Computed values

Within MACE-MPA-0 (machine-learned potential), the osmium germanide Os<sub>3</sub>Ge [P6<sub>3</sub>/mmc, hexagonal] is found to have a cell volume of 113.2 Å³, a number of atoms in the cell of 8 and a volume per atom of 14.15 Å³. Within r2SCAN+rVV10, the scandium zirconium zinc antimonide ScZr<sub>4</sub>ZnSb<sub>2</sub> [I4/mcm, tetragonal] is found to have a unit cell volume of 675.5 Å³ and a number of atoms in the cell of 32.